Computed values

crystal & space group & system & functional & remark & result \\
\hline
tetragonal TiAl$_3$(112)/hexagonal Tc(10-11) & - & - & r2SCAN+rVV10 & - & W$_{sep}$ 4.78 J/m²; minimum atom–atom distance between film and substrate 2.56 angstrom; work function difference (TiAl$_3$ minus Tc) -0.635 eV \\
Cs$_4$KGeAs$_3$ & #62 & - & HSE06 & - & heat of formation -0.45 eV atom⁻¹ \\
Ca$_2$ZnPN & #11 & - & HSE06 & - & calculated E$_g$ 1.69 eV \\
CuAlTeSe & Cc & - & r2SCAN+rVV10 & - & electron effective mass 0.15 m₀ \\
monoclinic ZrS$_3$(001)/rhombohedral RbTbS$_2$(10-14) & - & - & r2SCAN+rVV10 & - & W$_{sep}$ 0.312 J/m²; minimum atom–atom distance between film and substrate 3.33 angstrom; interface dipole 0.265 eV \\
Au$_3$SnSb & #11 & - & r2SCAN+rVV10 & - & ħω_p 4.13 eV; RMS Fermi velocity 7.32 ×10⁵ m/s; ρ·λ 22.5 ×10⁻¹⁶ Ω m²; min. plasma freq. 3.40 eV; largest principal plasma frequency 4.89 eV; ρλ product along the best axis 16.5 ×10⁻¹⁶ Ω m² \\
Cu$_{10}$Ge$_3$ & #173 & - & r2SCAN & - & volume 12.5 Å3/atom \\
Ca$_2$FePdO$_6$ & #12 & - & r2SCAN+U & - & maximum ρλ over the transport axes 54.5 ×10⁻¹⁶ Ω m² \\
Hg$_2$Zn$_2$STe$_3$ & #47 & - & optB88-vdW & - & calculated E$_g$ 0.00 eV \\
Ni2Si & Pnma & dilute Ge solute & r2SCAN & it replaces Si & dissolution energy at saturation 0.12 eV; ΔV on adding the solute 2.6 Å³ per solute atom \\
orthorhombic MoO$_3$(100)/cubic GaN(110) & - & - & r2SCAN+rVV10 & - & W$_{sep}$ 0.33 J/m²; minimum atom–atom distance between film and substrate 2.07 angstrom; interface dipole 0.56 eV \\
PdSb$_3$ & #204 & - & r2SCAN+rVV10 & - & Pd 4d PDOS at E$_F$ (states/eV/Pd atom) 0.42; Sb 5s PDOS at E$_F$ (states/eV/Sb atom) 0.11; Sb 5p PDOS at E$_F$ (states/eV/Sb atom) 0.44 \\
InNbO$_3$ & #99 & - & r2SCAN & doubtful: it relaxed to a cell whose proportions differ from the given one's by over 8% & volume 15.6 Å3/atom \\
Rh$_4$Pt$_4$In & #139 & - & r2SCAN & - & elastic stiffness constant C$_{11}$ 375 GPa; elastic stiffness constant C$_{12}$ 158 GPa; elastic stiffness constant C$_{13}$ 191 GPa; elastic stiffness constant C$_{33}$ 325 GPa; elastic stiffness constant C$_{44}$ 126 GPa; elastic stiffness constant C$_{66}$ 74.3 GPa \\
Cd3HfRh8 & P3m1 & - & MS-B86bl & - & density of electronic states g(E) within roughly 0.4 eV on either side of the Fermi level 0.730 states/eV per atom \\
Ba$_2$Mn$_3$As$_2$O$_2$ & #119 & - & PBEsol+U+SOC & - & density of electronic states g(E) within roughly 0.2 eV on either side of the Fermi level 0.075 states/eV per atom; maximum spin magnetic moment on a single atom 4.565 μ_B; largest single-atom μ$_{orb}$ (magnitude) 0.010 μ_B \\
FeCo$_8$ & #139 & - & r2SCAN & - & compression modulus 203 GPa \\
TaAu & P4/nmm & +2.4% uniaxial strain along [100], other dimensions held & HSE06 & - & softest optical mode frequency at q = 0 (negative if unstable) 38.03 cm-1 \\
Cr$_{13}$Mn$_3$ & #38 & - & r2SCAN with spin–orbit coupling & - & magnetocrystalline anisotropy constant 0.035 MJ/m³; magnetic anisotropy energy (MAE) 0.0030 meV per magnetic atom \\
ReTe2Cl12 & P-1 & - & r2SCAN+rVV10 & - & abs(m$_{spin}$) on Re (SOC) 1.71 μ_B \\
HfTa$_3$N$_6$ & #11 & - & r2SCAN & - & lightness in the CIE L*a*b* color space 63; a* -1; CIE 1976 b* coordinate -7; CIELAB chroma 7 \\
TlAg2HgF8 & F222 & - & HSE06 & - & maximum absolute site-projected moment within Ag spheres 0.61 μ_B \\
SnH$_6$C$_2$OSF$_2$ & #2 & - & r2SCAN+rVV10 & - & K/μ 1.66; longitudinal acoustic velocity 2.95 km s⁻¹; transverse speed of sound 1.70 km s⁻¹; average sound velocity 1.89 km s⁻¹; T$_{Debye}$ 250 K; κ$_{ph}$,min 0.70 W/m-K \\
Li2Fe3(P2O7)2 & P21/c & - & r2SCAN+U & - & elastic stiffness constant C$_{44}$ 53.2 GPa; elastic stiffness constant C$_{55}$ 37.6 GPa; elastic stiffness constant C$_{66}$ 48.9 GPa; elastic stiffness constant C$_{15}$ -5.5 GPa; elastic stiffness constant C$_{25}$ -6.9 GPa; elastic stiffness constant C$_{35}$ 23.3 GPa \\